{"compound": "In3Al5O12", "space_group": "Ia-3d", "method": "hybrid DFT (HSE06)", "net magnetic moment [μB/formula unit]": 0.00}
{"compound": "FeSnF6·6H2O", "space_group": "R-3", "method": "r2SCAN+U+rVV10", "net magnetic moment [μB/formula unit]": 4.00}
{"compound": "Fe7PtPd6", "space_group": "P4/mmm", "method": "DFT-PBE", "remark": "another spin order may be lower", "net magnetic moment [μB/formula unit]": 22.81}
{"compound": "Na2PbSr", "space_group": "P63/mmc", "method": "DFT (r2SCAN)", "net magnetic moment [μB/formula unit]": 0.00}
{"compound": "Zr3CoSi3", "space_group": "C2/m", "method": "DFT (r2SCAN)", "net magnetic moment [μB/formula unit]": 0.00}
{"compound": "FePt", "space_group": "Pm-3m", "method": "DFT (r2SCAN)", "remark": "not the ground state", "net magnetic moment [μB/formula unit]": 3.60}
{"compound": "CrCuO6Pt", "space_group": "P-31c", "method": "DFT (r2SCAN)", "net magnetic moment [μB/formula unit]": 1.00}
{"compound": "F11NaPb2Pd", "space_group": "Cm", "method": "DFT (r2SCAN)", "net magnetic moment [μB/formula unit]": 0.00}
{"compound": "BiAsI2Br4", "space_group": "P-1", "method": "r2SCAN+D4", "net magnetic moment [μB/formula unit]": 0.00}
{"compound": "CuSnW2", "space_group": "P-3m1", "method": "DFT (r2SCAN)", "net magnetic moment [μB/formula unit]": 0.00}
{"compound": "Ni4Si4U3", "space_group": "Immm", "method": "DFT (r2SCAN)", "net magnetic moment [μB/formula unit]": 0.00}
{"compound": "Fe3Pt", "space_group": "P2/m", "method": "DFT-PBEsol", "remark": "another spin order may be lower", "net magnetic moment [μB/formula unit]": 8.61}